Simulation summary

rhombohedral Zn₃Al₂Te₆ (R3) by r2SCAN+rVV10 => hydrostatic bulk modulus 38.8 GPa
trigonal zirconium selenite (Zr(SeO₃)₂) (P3̄m1) by r2SCAN+rVV10 => hydrostatic bulk modulus 24.3 GPa
triclinic SrLaTa₂O₃N₃ (P1) by r2SCAN => hydrostatic bulk modulus 167 GPa
HfTiPd6 (P4/mmm) by r2SCAN => hydrostatic bulk modulus 195 GPa